{"compound": "AuBe12", "space_group": "I4/mmm", "method": "r2SCAN", "wavelength (dip in reflectance) [nm]": 570, "reflectance (dip in reflectance) [%]": 43}
{"compound": "Fr2MnFe(CN)6", "space_group": "#225", "method": "r2SCAN", "sizes of spin moments (with spin-orbit coupling, Mn) [μB]": 4.23, "net spin moment (with spin-orbit coupling) [μB per formula unit]": 5.00}
{"compound": "K4Tl3Cl8", "space_group": "#12", "method": "r2SCAN+rVV10", "states at the Fermi level per eV per atom of its element (Tl 6s)": 0.87, "states at the Fermi level per eV per atom of its element (Tl 6p)": 0.031, "states at the Fermi level per eV per atom of its element (Cl 3p)": 0.58}
{"compound": "Lu6NbO12", "space_group": "R-3", "method": "PBEsol", "lowest optical phonon at the zone centre (negative if imaginary) [cm⁻¹]": 84.79}
{"compound": "HfAl3C3", "space_group": "#194", "method": "r2SCAN, from the optical spectrum", "plasma energy of the free electrons [eV]": 4.47}
{"compound": "ScCuIn5", "space_group": "#123", "method": "r2SCAN", "absorption of a small sphere in water (400 to 700 nm) [μm²/μm³]": 11, "absorption of a small sphere in water (700 to 1350 nm) [μm²/μm³]": 3.7}
{"compound": "AlPS4", "space_group": "P-42c", "system": "S vacancy, in the growth that favours it most", "method": "r2SCAN+rVV10 with HSE06 band edges", "formation energy with Fermi level in mid gap [eV]": 1.69}
{"compound": "Cu4CdZnSn2S8", "space_group": "P-42m", "system": "Li on Cd's site, in the growth that favours it most", "method": "r2SCAN with HSE06 band edges", "formation energy with Fermi level in mid gap [eV]": 0.25}
{"compound": "Ba(AsF6)(BF4)", "space_group": "#62", "method": "r2SCAN + SOC", "r2SCAN gap with the coupling [eV]": 6.57}
{"compound": "FrAu3S2", "space_group": "#164", "method": "PBEsol", "lowest optical phonon at the zone centre (negative if imaginary) [cm⁻¹]": 34.33, "mean electronic relative permittivity": 5.936, "long-wavelength refractive index (mean over directions)": 2.436, "birefringence (extraordinary less ordinary index)": -0.564}
{"compound": "AgGe", "space_group": "#63", "method": "PBEsol", "volume [Å³/atom]": 17.6}
{"compound": "Rh6In5Ga", "space_group": "Cmmm", "method": "r2SCAN", "field gradient Vzz (Ga) [×10²¹ V/m²]": -0.96, "field gradient's asymmetry (Ga)": 0.51, "quadrupole coupling size (Ga) [MHz]": 3.98, "highest NQR line (Ga) [MHz]": 2.07}
{"compound": "BaSb2Se4", "space_group": "#14", "system": "Sb_Se, Wyckoff site 4e at 0.4, 0.08, 0.4, growth conditions giving the lowest defect formation energy", "method": "r2SCAN+rVV10 with HSE06 band edges", "remark": "further charges may be stable", "formation energy with Fermi level in mid gap [eV]": 1.02}
{"compound": "Tl2SrMnCl6", "space_group": "#148", "method": "r2SCAN+U+rVV10", "energy above hull [meV/atom]": 46, "density [g/cm³]": 4.45, "formation energy with spin-orbit coupling [eV/atom]": -1.749}
{"compound": "CsCl-type MgAg", "method": "r2SCAN", "mean Bader basin volume (Mg) [Å³]": 6.3, "mean Bader basin volume (Ag) [Å³]": 29.8}
{"compound": "UPdGe", "space_group": "#62", "method": "r2SCAN", "bulk modulus [GPa]": 102}